First-principles data

La₂Rh₄GaSn₃ (space group No. 115) by DFT-r2SCAN -> real part ε1 of the complex permittivity for 633 nm light 0.56, imaginary part of the dielectric function at 633 nm 15
Dy₂CuGe₆ (space group No. 38) by DFT-r2SCAN -> real part ε1 of the complex permittivity for 633 nm light -5.5, imaginary part of the dielectric function at 633 nm 24
ScHf (space group No. 187) by DFT-r2SCAN -> real part ε1 of the complex permittivity for 633 nm light 5.8, imaginary part of the dielectric function at 633 nm 21
V₂GeC MAX phase by DFT-r2SCAN -> real part ε1 of the complex permittivity for 633 nm light -0.25, imaginary part of the dielectric function at 633 nm 20
Zr3Ru2Ga4 (space group C2/m) by DFT-r2SCAN -> real part ε1 of the complex permittivity for 633 nm light 2.4, imaginary part of the dielectric function at 633 nm 22
Pd5AuAl (space group P4/mmm) by DFT-r2SCAN -> real part ε1 of the complex permittivity for 633 nm light -6.0, imaginary part of the dielectric function at 633 nm 17
SrMgAg4Al2 (space group R-3m) by DFT-r2SCAN -> real part ε1 of the complex permittivity for 633 nm light -12, imaginary part of the dielectric function at 633 nm 8.5
Sc₂CuAl₃ (space group No. 194) by DFT-r2SCAN -> real part ε1 of the complex permittivity for 633 nm light -2.3, imaginary part of the dielectric function at 633 nm 19
Ca₂Pt₇GaSi₃ (space group No. 119) by DFT-r2SCAN -> real part ε1 of the complex permittivity for 633 nm light -1.6, imaginary part of the dielectric function at 633 nm 27
CaPtAuAl₂ (space group No. 129) by DFT-r2SCAN -> real part ε1 of the complex permittivity for 633 nm light -15, imaginary part of the dielectric function at 633 nm 13
Ni₃CuZn₂ (space group No. 123) by DFT-r2SCAN -> real part ε1 of the complex permittivity for 633 nm light -8.8, imaginary part of the dielectric function at 633 nm 15
Sr3Rh2Zn (space group R-3c) by DFT-r2SCAN -> real part ε1 of the complex permittivity for 633 nm light -0.51, imaginary part of the dielectric function at 633 nm 11
δ-Ni₂Al₃ by DFT-r2SCAN -> real part ε1 of the complex permittivity for 633 nm light 2.5, imaginary part of the dielectric function at 633 nm 14
Ag₄Au₃Sn (space group No. 71) by DFT-r2SCAN -> real part ε1 of the complex permittivity for 633 nm light -19, imaginary part of the dielectric function at 633 nm 9.1
Mg₂NiSi (space group No. 194) by DFT-r2SCAN -> real part ε1 of the complex permittivity for 633 nm light 7.3, imaginary part of the dielectric function at 633 nm 17
La₄CuAg (space group No. 123) by DFT-r2SCAN -> real part ε1 of the complex permittivity for 633 nm light -8.7, imaginary part of the dielectric function at 633 nm 20
Hf₂FeZn (space group No. 123) by DFT-r2SCAN -> real part ε1 of the complex permittivity for 633 nm light 5.4, imaginary part of the dielectric function at 633 nm 16
Ba2Zn3 (space group Cmcm) by DFT-r2SCAN -> real part ε1 of the complex permittivity for 633 nm light -11, imaginary part of the dielectric function at 633 nm 7.7
VFe2Pt (space group P4/mmm) by DFT-r2SCAN -> real part ε1 of the complex permittivity for 633 nm light 8.1, imaginary part of the dielectric function at 633 nm 44
TbVB4 (space group Pbam) by DFT-r2SCAN -> real part ε1 of the complex permittivity for 633 nm light 5.8, imaginary part of the dielectric function at 633 nm 17
ZrCo₂Cu (space group No. 123) by DFT-r2SCAN -> real part ε1 of the complex permittivity for 633 nm light 12, imaginary part of the dielectric function at 633 nm 40
Fe₂CuGe₂ (space group No. 51) by DFT-r2SCAN -> real part ε1 of the complex permittivity for 633 nm light 13, imaginary part of the dielectric function at 633 nm 23
IrTe₂S₆ (space group No. 12) by r2SCAN+rVV10 -> real part ε1 of the complex permittivity for 633 nm light 13, imaginary part of the dielectric function at 633 nm 4.2
Y₆Ge₂BiSe₃ (space group No. 12) by r2SCAN+rVV10 -> real part ε1 of the complex permittivity for 633 nm light 6.5, imaginary part of the dielectric function at 633 nm 9.9